Formula & Symmetry & Theory & Result \\
\hline
Y3Ni3Zn2N2 & R-3m & PET-OMat-S (machine-learned potential) & volume of the unit cell (hexagonal axes) 955.2 Å³; number of atoms in the cell 60 \\
InAlAsSb & Pmm2 & PBEsol & volume of the conventional unit cell (4 atoms) 114.0 Å³ \\
Al2SnSe4 & C2/c & r2SCAN+rVV10 & conventional cell volume 741.7 Å³; number of atoms in the cell 28; volume per atom 26.49 Å³ \\
GeSi7 & Pmm2 & MACE-MPA-0 (machine-learned potential) & cell volume 166.1 Å³; number of formula units Z 1; volume per atom 20.76 Å³ \\
SrZrO3 & R3c & MACE-MPA-0+D3(BJ) (machine-learned potential) & unit-cell volume (hexagonal axes) 426.1 Å³; number of atoms in the cell 30 \\
Ag2HfI8 & C2/m & r2SCAN+rVV10 & cell volume V 887.3 Å³; number of formula units Z 2 \\
KCa2Tl & Fm-3m & r2SCAN & unit cell volume 526.9 Å³; number of atoms in the cell 16 \\
Zn16PbSn7Si8P32 & P-4 & r2SCANh & unit cell volume 1326 Å³; number of atoms in the cell 64 \\
SnPt2S2Se4 & P-3m1 & rev-vdW-DF2 & volume of the conventional unit cell 194.5 Å³; number of atoms in the cell 9 \\
Mg2Pb3 & R-3m & HSE06 & cell volume V (hexagonal axes) 410.8 Å³; number of atoms in the cell 15 \\
KBC7 & Pm & r2SCAN & unit cell volume 354.0 Å³; number of formula units Z 3; volume per atom 13.11 Å³ \\
Ir2PbGe & Pmc21 & LDA & cell volume V (Z = 2) 144.6 Å³ \\
delta-AuSn & P63/mmc & OFR2 & volume of the unit cell 90.16 Å³; number of atoms in the cell 4 \\
MgCuZn2O4 & P-42m & SevenNet-0 (machine-learned potential) & cell volume 98.41 Å³; number of formula units Z 1 \\
Ba3ZnSi2 & P21/c & HSE06 & conventional cell volume (Z = 4) 910.3 Å³; volume per atom 37.93 Å³ \\
Al4PN3 & Pm-3m & r2SCAN & unit-cell volume 82.97 Å³; number of formula units Z 1; volume per atom 10.37 Å³ \\
AlZr6N8 & Fm-3m & r2SCAN & conventional cell volume 730.8 Å³; number of atoms in the cell 60 \\
alpha-pentatantalum trisilicide & I4/mcm & PBE & unit cell volume (Z = 4) 513.0 Å³ \\
Cd2PbS3 & P63mc & r2SCAN & unit-cell volume (12 atoms) 340.3 Å³ \\
CoNi2Zn & I4/mmm & r2SCAN & unit cell volume 89.69 Å³; number of atoms in the cell 8; volume per atom 11.21 Å³ \\
palladium monosilicide & Pm-3m & rev-vdW-DF2 & cell volume 28.46 Å³; number of formula units Z 1; volume per atom 14.23 Å³ \\
SrCa3Pt & Cm & r2SCAN & volume of the conventional unit cell (Z = 4) 703.6 Å³ \\
AgCuIn2Bi2 & F222 & r2SCAN & volume of the conventional unit cell 567.2 Å³; number of atoms in the cell 24; volume per atom 23.63 Å³ \\
AgSb2AlSe5 & P3m1 & rev-vdW-DF2 & unit cell volume (Z = 1) 213.5 Å³; volume per atom 23.72 Å³ \\
Ge4Sb2S7 & R-3m & rev-vdW-DF2 & volume of the conventional unit cell (hexagonal axes) 841.9 Å³; number of formula units Z 3 \\
Mg4SnTe5 & I4/mmm & PBEsol & conventional cell volume 539.6 Å³; number of atoms in the cell 20 \\
Ca2Y2Se5 & P-3m1 & r2SCAN+rVV10 & cell volume (Z = 1) 244.9 Å³; volume per atom 27.21 Å³ \\
Mg3CdZn4Si6As12S2 & R3 & r2SCANh & unit cell volume (hexagonal axes) 1871 Å³; number of atoms in the cell 84 \\
InSn(BF4)F2 & C2 & r2SCAN+rVV10 & unit cell volume (18 atoms) 347.8 Å³ \\
Pb8S2Te5Se & P2/m & GFN1-xTB (tight binding) & unit cell volume 442.1 Å³; number of formula units Z 1 \\
RuIrNi2Cu8 & I4/mmm & r2SCAN & unit-cell volume 282.3 Å³; number of atoms in the cell 24 \\
Hf3Si & Pm-3m & PBEsol & cell volume V 75.15 Å³; number of formula units Z 1 \\